First-principles data

r²SCAN predicts that V$_{2}$Rh$_{3}$Ge [#65] has a mean Bader charge (V) of 1.11 e, a mean Bader charge (Rh) of -0.83 e and a mean Bader charge (Ge) of 0.25 e.
r²SCAN predicts that Y$_{3}$Pd$_{4}$Sn$_{4}$ [#71] has a mean Bader charge (Y) of 1.69 e, a mean Bader charge (Pd) of -0.84 e and a mean Bader charge (Sn) of -0.43 e.
r²SCAN predicts that La$_{2}$PtCu [#38] has a mean Bader charge (La) of 1.36 e, a mean Bader charge (Pt) of -1.74 e and a mean Bader charge (Cu) of -0.97 e.
r²SCAN+U predicts that BaIn2TiF8 [P2/m] has a mean Bader charge (Ba) of 1.75 e, a mean Bader charge (In) of 0.94 e, a mean Bader charge (Ti) of 2.57 e and a mean Bader charge (F) of -0.78 e.
r²SCAN+rVV10 gives RbTlHg$_{2}$Se$_{4}$ [#23] a mean Bader charge (Rb) of 0.82 e, a mean Bader charge (Tl) of 0.75 e, a mean Bader charge (Hg) of 0.36 e and a mean Bader charge (Se) of -0.57 e.
r²SCAN predicts that Rb3KZn2F9 [P-3m1] has a mean Bader charge (Rb) of 0.91 e, a mean Bader charge (K) of 0.88 e, a mean Bader charge (Zn) of 1.62 e and a mean Bader charge (F) of -0.76 e.
r²SCAN predicts that Rb$_{10}$Au$_{4}$S [#166] has a mean Bader charge (Rb) of 0.68 e, a mean Bader charge (Au) of -1.27 e and a mean Bader charge (S) of -1.58 e.
r²SCAN+rVV10 predicts that Mg$_{6}$SnBi$_{2}$ [#71] has a mean Bader charge (Mg) of 1.38 e, a mean Bader charge (Sn) of -3.09 e and a mean Bader charge (Bi) of -2.61 e.